Ca3Ni7Cu2 (R-3m) was studied in r2SCAN meta-GGA, where its log moment slope with log volume equals 3.38 and its hydrostatic bulk modulus equals 112 GPa.
Within r2SCAN+rVV10, La2Fe3 (P-3m1) is found to have a log moment slope with log volume of 0.16 and a hydrostatic bulk modulus of 17.8 GPa.
Y2MoRu3 (R-3m) was studied in r2SCAN meta-GGA, where its log moment slope with log volume equals 3.99 and its hydrostatic bulk modulus equals 164 GPa.
Ti4Bi2N (I4/mmm) was studied in r2SCAN meta-GGA, where its log moment slope with log volume equals 0.82 and its hydrostatic bulk modulus equals 91.3 GPa.
Within r2SCAN meta-GGA, ErCo4B4 (P42/nmc) (remark: 4f moments left out) is found to have a log moment slope with log volume of 2.51 and a hydrostatic bulk modulus of 240 GPa.
Ag3RhF7 (Cm) was studied in r2SCAN meta-GGA, where its log moment slope with log volume equals -0.07 and its hydrostatic bulk modulus equals 41.5 GPa.
Within r2SCAN meta-GGA, MnFeIr4Ga2 (P4/mmm) is found to have a log moment slope with log volume of 0.20 and a hydrostatic bulk modulus of 247 GPa.
Within r2SCAN meta-GGA, Mn3Rh4Ge (I4/mmm) is found to have a log moment slope with log volume of 0.39 and a hydrostatic bulk modulus of 187 GPa.
Ba4ZnIr3O12 (R-3m) was studied in r2SCAN meta-GGA, where its log moment slope with log volume equals 1.42 and its hydrostatic bulk modulus equals 110 GPa.
CaMnCoC2 (I-4m2) was studied in r2SCAN meta-GGA, where its log moment slope with log volume equals 1.80 and its hydrostatic bulk modulus equals 116 GPa.
La4RhCu (P21/m) was studied in r2SCAN meta-GGA, where its log moment slope with log volume equals 5.15 and its hydrostatic bulk modulus equals 34.5 GPa.
Measurements on CeAl3 (P63/mmc) find a bulk modulus of 46 GPa. α-CeAl3 (P63/mmc) was studied in r2SCAN meta-GGA, where its log moment slope with log volume equals 1.36 and its hydrostatic bulk modulus equals 58.4 GPa.